DFT results

compound & space group & functional & absorption of a small sphere in water (400 to 700 nm) [μm²/μm³] & absorption of a small sphere in water (700 to 1350 nm) [μm²/μm³] \\
\hline
orthorhombic AlCu$_5$Pt$_6$ & Cmmm, #65 & DFT (r2SCAN) & 17 & 4.8 \\
tetragonal CrPdPt$_2$ & P4/mmm, #123 & DFT (r2SCAN) & 16 & 3.1 \\
orthorhombic Al$_2$GaRhSc$_3$Sn$_2$ & Amm2, #38 & DFT (r2SCAN) & 11 & 3.9 \\
SmCu2Ge2 & I4/mmm & DFT (r2SCAN) & 16 & 5.8 \\